Computed values

* Hf2 S4 Sn1 Te2 (P3m1): rev-vdW-DF2 unit cell volume 227.9 Å³, number of formula units Z 1
* CaGaSn (P63/mmc): r2SCAN unit cell volume (12 atoms) 306.8 Å³
* Co1 Mn1 Se4 Zn2 (P-42m): HSE06 volume of the conventional unit cell 194.3 Å³, number of atoms in the cell 8, volume per atom 24.29 Å³
* Se2 Si1 (P6_222): PBEsol unit cell volume 281.8 Å³, number of atoms in the cell 9
* Cu1 Ge1 Nb2 Ti2 (F222): r2SCAN volume of the conventional unit cell 387.1 Å³, number of atoms in the cell 24
* Bi1 Ca2 Ir1 O6 (R-3): r2SCAN volume of the conventional unit cell (hexagonal axes) 405.6 Å³, number of formula units Z 3
* B1 F5 H1 Na1 (C2): r2SCAN volume of the conventional unit cell 372.2 Å³, number of formula units Z 4
* Hf3 Ir1 Sb2 Zr3 (P-62m): r2SCAN unit cell volume (Z = 1) 193.5 Å³
* O3 Sn1 Sr1 (Imma): rigid-ion Morse (force field) volume of the conventional unit cell 267.6 Å³, number of atoms in the cell 20
* Nb4C3Si MAX phase: r2SCAN cell volume V 201.2 Å³, number of formula units Z 2
* Ba2MgTeO6 (Fm-3m): OFR2 unit cell volume (40 atoms) 531.4 Å³, volume per atom 13.29 Å³
* LaSO (Cmce): r2SCAN volume of the unit cell 469.4 Å³, number of atoms in the cell 24, volume per atom 19.56 Å³
* Cd2 Ru1 Zn4 (I4/mmm): optB86b-vdW volume of the unit cell (Z = 2) 239.1 Å³, volume per atom 17.08 Å³
* Ta3Ir3Ge2Si (P-6): PBEsol volume of the unit cell (Z = 1) 136.6 Å³, volume per atom 15.18 Å³
* HgPb3S3Se (Pmmm): r2SCAN cell volume 208.3 Å³, number of atoms in the cell 8
* LaFBr2 (P63/mmc): LDA cell volume V (Z = 2) 200.4 Å³
* B2 Ca1 Pt6 (P6/mmm): PBEsol volume of the unit cell 144.7 Å³, number of formula units Z 1, volume per atom 16.08 Å³
* K2ErTmTe4 (P2/m): r2SCAN+rVV10 unit cell volume 273.0 Å³, number of atoms in the cell 8
* Pd1 Si2 V2 (P4/mbm): r2SCAN unit cell volume 133.3 Å³, number of formula units Z 2
* Al2 Cu1 P1 S2 (I-4m2): WC unit cell volume (12 atoms) 230.1 Å³, volume per atom 19.17 Å³
* In2 S2 Se1 (Imm2): LDA volume of the conventional unit cell (10 atoms) 252.3 Å³
* Na1 Se5 Zr4 (R3m): r2SCAN volume of the conventional unit cell (hexagonal axes, Z = 3) 627.3 Å³, volume per atom 20.91 Å³
* Co1 Cu1 Rh1 W1 (F-43m): r2SCAN unit-cell volume (16 atoms) 209.0 Å³, volume per atom 13.06 Å³
* O13 Rb3 U4 (Cmcm): r2SCAN+U volume of the unit cell (Z = 4) 1256 Å³, volume per atom 15.70 Å³
* As2 Ge1 Te4 (R-3m): rVV10 cell volume V (hexagonal axes) 613.6 Å³, number of formula units Z 3, volume per atom 29.22 Å³
* Ba1 Ga2 Ni2 (C2/m): PBEsol unit cell volume (Z = 2) 197.8 Å³, volume per atom 19.78 Å³
* K1 O6 Sc1 Ti2 (Fm-3m): LDA volume of the conventional unit cell 438.6 Å³, number of formula units Z 4
* K2 P2 Pt1 (Cmcm): AM05 cell volume (Z = 4) 528.9 Å³, volume per atom 26.45 Å³
* Nb1 O3 Y1 (Pca2_1): r2SCAN+rVV10 cell volume V 253.4 Å³, number of atoms in the cell 20
* Ge1 Se2 Sn1 (Pmc2_1): rev-vdW-DF2 cell volume 203.4 Å³, number of formula units Z 2
* CaTiF6 (R-3): r2SCAN+D3(BJ)-ATM volume of the unit cell (hexagonal axes, Z = 3) 417.1 Å³
* Al4 Ni2 Ru1 (R3m): MACE-MPA-0 (machine-learned potential) volume of the unit cell (hexagonal axes, Z = 3) 289.4 Å³